When gamma-TeO2 (P2_12_12_1) is calculated with SG4, the cell volume is 181.2 Å³ and the number of atoms in the cell is 12.